At the r²SCAN+rVV10 level, rhombohedral double perovskite lanthanum nickel manganese oxide shows a magnetic moment of 5.0 μB per formula unit.
According to r2SCAN meta-GGA, vanadium disilicide (VSi2) (No. 63) has a net moment of 0.00 μB/formula unit.
At the r²SCAN+rVV10 level, SSe4Zn5 (No. 160) shows a net moment of 0.00 μB/formula unit.
According to HSE06 hybrid DFT, Ca2O4Pt (No. 189) has a magnetic moment of 0.00 μB per formula unit.
According to HSE06+D3, FeHfZrS5 (P21/c) has a total spin moment per formula unit of 0.00 μB.
According to r2SCAN meta-GGA, NbO4Sn (No. 8) has a net moment per formula unit of 0.00 μB.
According to DFT-LDA, SSe2TeV2 (No. 156) has a total spin moment per formula unit of 0.00 μB.
At the r2SCAN meta-GGA level, C4Hg2Sc2Ta3 (No. 194) shows a net moment per formula unit of 0.00 μB.
At the r²SCAN+rVV10 level, Ba2LaS2Sb3Th2 (No. 139) shows a net magnetic moment of 0.00 μB per formula unit.
According to WC, FeNi2Pt3 (No. 47) (remark: another spin order may be lower) has a magnetic moment per formula unit of 5.47 μB.
According to r2SCAN meta-GGA, Cr3CP (Cmcm) has a total spin moment of 0.00 μB per formula unit.
At the DFT (PBE) level, CoNiPd2 (No. 8) (remark: another spin order may be lower) shows a magnetic moment of 3.18 μB per formula unit.